Computed values

| Crystal | Symmetry | Method | Result |
|---|---|---|---|
| cubic ZnS | - | hybrid DFT (HSE06) | unit cell volume 159.7 Å³; number of formula units Z 4 |
| HfTiN | Cmmm, #65 | DFT (r2SCAN) | unit cell volume 165.7 Å³; number of formula units Z 4; volume per atom 13.81 Å³ |
| CdGa4Bi4S | R3m, #160 | r2SCAN+rVV10 | unit cell volume (hexagonal axes) 906.6 Å³; number of atoms in the cell 30; volume per atom 30.22 Å³ |
| HfZr3Co4Zn4 | Cm, #8 | DFT-PBEsol | unit cell volume 354.8 Å³; number of atoms in the cell 24; volume per atom 14.78 Å³ |
| MgZnGe2O6 | R3 | DFT-PBEsol | unit cell volume (hexagonal axes) 295.7 Å³; number of formula units Z 3 |
| tetragonal SnTiO3 | - | DFT-PBEsol | unit cell volume 64.63 Å³; number of atoms in the cell 5 |
| GaB5Sb6 | Cm, #8 | MACE-MPA-0 (machine-learned potential) | unit cell volume 484.4 Å³; number of formula units Z 2 |
| CaV2O6 | C2/m, #12 | DFT (r2SCAN) | unit cell volume 483.1 Å³; number of formula units Z 4 |
| Sc3Au2Sn3 | P-62m, #189 | DFT (r2SCAN) | unit cell volume (Z = 1) 170.7 Å³ |
| AgIn2AsTe2 | I-4m2, #119 | DFT-PBEsol | unit cell volume 376.0 Å³; number of atoms in the cell 12 |
| Sc3GaO6 | R3, #146 | DFT-PBE | unit cell volume (hexagonal axes, Z = 3) 344.8 Å³; volume per atom 11.49 Å³ |
| CsBa4O4 | I4/m, #87 | DFT (r2SCAN) | unit cell volume (18 atoms) 459.2 Å³ |
| GeSnS2Se2 | P3m1 | r2SCAN+D3(BJ) | unit cell volume 137.7 Å³; number of formula units Z 1; volume per atom 22.95 Å³ |
| CaAg2In | Fm-3m, #225 | DFT (LDA) | unit cell volume (Z = 4) 318.1 Å³ |
| Zr3V2Ge3 | P63/mcm, #193 | DFT (r2SCAN) | unit cell volume (Z = 2) 279.5 Å³ |
| KBaLaTi2ReO9 | Cm, #8 | r2SCAN+U | unit cell volume (Z = 4) 765.0 Å³ |
| SnGe | F-43m, #216 | hybrid DFT (HSE06) | unit cell volume 230.3 Å³; number of atoms in the cell 8; volume per atom 28.79 Å³ |
| Sr2Au7Ga12 | P-3 | DFT (r2SCAN) | unit cell volume (21 atoms) 410.6 Å³ |
| Th2RhBi2 | Pn-3m | r2SCAN+D4 | unit cell volume 297.9 Å³; number of atoms in the cell 10; volume per atom 29.79 Å³ |
| Mg2SnSiO6 | R3 | DFT (LDA) | unit cell volume (hexagonal axes) 291.4 Å³; number of formula units Z 3; volume per atom 9.715 Å³ |
| SrMnBi2 | I-4m2 | DFT-PBEsol | unit cell volume (Z = 4) 453.3 Å³; volume per atom 28.33 Å³ |
| C14 Laves phase DyOs2 | - | DFT (r2SCAN) | unit cell volume 213.2 Å³; number of formula units Z 4 |
| NiMnIn2O6 | P21/c | r2SCAN+U | unit cell volume 208.2 Å³; number of formula units Z 2 |
| beta-RuP4 | P-1, #2 | BEEF-vdW | unit cell volume 238.0 Å³; number of formula units Z 3 |